yttrium trifluoride (YF3) (space group P63/m), Ti substitutional on Y (Ti(Y)) by r2SCAN with HSE06 band edges (remark: further charges may be stable) → unpaired electrons (charge +1) 0.00, unpaired electrons (charge 0) 1, unpaired electrons (charge -1) 2, unpaired electrons (charge -3) 2
rocksalt calcium selenide (space group Fm-3m), Se self-interstitial (Se(i)) by r2SCAN+rVV10 with HSE06 band edges → unpaired electrons (charge +1) 1, unpaired electrons (charge 0) 0.00
ScAlTeO6 (space group P-31c), Zr substitutional on Sc (Zr(Sc)) by r2SCAN with HSE06 band edges → unpaired electrons (charge +1) 0.00, unpaired electrons (charge 0) 1, unpaired electrons (charge -1) 0.00
K4BeP2 (space group R-3m), Ga on Be's site by r2SCAN+rVV10 with HSE06 band edges (remark: further charges may be stable) → unpaired electrons (charge +1) 0.00, unpaired electrons (charge 0) 1
barium trisulfide (BaS3) (space group P-421m), O substitutional on S (O(S)), 4e Wyckoff site, (x, y, z) = (0.18, 0.68, 0.48) by r2SCAN+rVV10 with HSE06 band edges (remark: further charges may be stable) → unpaired electrons (charge +1) 1, unpaired electrons (charge 0) 0.00
C9H5N3 (space group P21/c), H vacancy (V(H)), 4e Wyckoff site, (x, y, z) = (0.16, 0.6, 0.57) by r2SCAN+rVV10 with HSE06 band edges → unpaired electrons (charge +1) 0.00, unpaired electrons (charge 0) 1
Ca3N2 (space group R-3c), Ca vacancy by r2SCAN with HSE06 band edges → unpaired electrons (charge +3) 1, unpaired electrons (charge +2) 0.00, unpaired electrons (charge +1) 1, unpaired electrons (charge 0) 0.00, unpaired electrons (charge -2) 0.00
CaMg3SiN4 (space group I41/a), Mg vacancy, site 16f at 0.02 0.09 0.06 by r2SCAN with HSE06 band edges → unpaired electrons (charge +4) 0.00, unpaired electrons (charge +3) 1, unpaired electrons (charge -1) 1, unpaired electrons (charge -2) 0.00